With r2SCAN+U, we obtain for MgAlCrO4 (space group P-4m2) a total spin moment of 0.00 μB per formula unit.
Calculations on Ni2Pt (space group Pnma) with DFT-r2SCAN yield a total spin moment of 2.1 μB per formula unit.
Calculations on GaReO5 (space group P2_12_12_1) with DFT-r2SCAN yield a total spin moment of 0.00 μB per formula unit.
Calculations on Mg2GeS4 (space group Fd-3m) with DFT-r2SCAN yield a total spin moment of 0.00 μB per formula unit.
Calculations on NbV2Al (space group Fm-3m) with DFT-PBEsol yield a total spin moment of 0.00 μB per formula unit.
With DFT-r2SCAN, we obtain for V3Zn (space group Cmmm) (remark: the magnetic order is undecided) a total spin moment of 0.00 μB per formula unit.
With DFT-r2SCAN, we obtain for Ag6CdF12 (space group R-3) a total spin moment of 4.00 μB per formula unit.
Calculations on FeSiO3 (space group Pbca) with B3LYP (remark: in its own antiferromagnetic order) yield a total spin moment of 0.00 μB per formula unit.
Calculations on PdNi (space group R-3m) with DFT-PBE yield a total spin moment of 1.08 μB per formula unit.
With r2SCAN+rVV10, we obtain for Pd5Se2 (space group C2/c) a total spin moment of 0.00 μB per formula unit.
Calculations on CoNi2Zn (space group P4mm) with MVS (remark: another spin order may be lower) yield a total spin moment of 2.87 μB per formula unit.
Calculations on CoIrNiAl (space group Pmmm) with DFT-r2SCAN (remark: another spin order may be lower) yield a total spin moment of 2.34 μB per formula unit.
Calculations on Rb2Cr2Te2S (space group P2/m) with r2SCAN+rVV10 yield a total spin moment of 0.00 μB per formula unit.
With DFT-r2SCAN, we obtain for Ta2MnFeIr2Zn2 (space group P-4m2) a total spin moment of 1.51 μB per formula unit.
Calculations on Ho4Ga2AlSi2 (space group C2/m) with DFT-r2SCAN (remark: 4f moments left out; the magnetic order is undecided) yield a total spin moment of 0.54 μB per formula unit.
Calculations on L10 CrPt with r2SCAN+rVV10 yield a total spin moment of 0.00 μB per formula unit.
With revPBE0, we obtain for ZrVI6 (space group P-31m) (remark: not the ground state) a total spin moment of 3.00 μB per formula unit.
Calculations on InSnGeTe (space group P-3m1) with r2SCAN+rVV10 yield a total spin moment of 0.00 μB per formula unit.
Calculations on TlCu(CO3)(OH) (space group P6_3/m) with r2SCAN+U+rVV10 yield a total spin moment of 1.00 μB per formula unit.
Calculations on MgAu4Sn5 (space group P3m1) with DFT-r2SCAN yield a total spin moment of 0.00 μB per formula unit.
With DFT-HSE06, we obtain for Au2SiO3 (space group Cmcm) a total spin moment of 0.00 μB per formula unit.
With DFT-r2SCAN, we obtain for Mn2Pd2AlGe (space group P4/mmm) a total spin moment of 0.00 μB per formula unit.
Calculations on CsSr4YAs4 (space group Cc) with DFT-r2SCAN yield a total spin moment of 0.00 μB per formula unit.
With DFT-r2SCAN, we obtain for Li2TlYO4 (space group I-4m2) a total spin moment of 0.00 μB per formula unit.
Calculations on LaFeN2 (space group P3_121) with DFT-r2SCAN yield a total spin moment of 0.00 μB per formula unit.
Calculations on SrZnAl2Si (space group I4mm) with DFT-PBE yield a total spin moment of 0.00 μB per formula unit.
With DFT-r2SCAN, we obtain for Ag2HfO3 (space group P31m) a total spin moment of 0.00 μB per formula unit.
Calculations on Be3Se2S (space group Cmc2_1) with HSEsol yield a total spin moment of 0.00 μB per formula unit.
With DFT-r2SCAN, we obtain for La3Ti4O12 (space group Pmm2) a total spin moment of 0.00 μB per formula unit.
With BLYP, we obtain for Fe3S4 (space group C2/m) a total spin moment of 5.02 μB per formula unit.
Calculations on SrAuGa6 (space group P4/mmm) with DFT-r2SCAN yield a total spin moment of 0.00 μB per formula unit.
With DFT-r2SCAN, we obtain for Li4Ca3Ge2N6 (space group C2/m) a total spin moment of 0.00 μB per formula unit.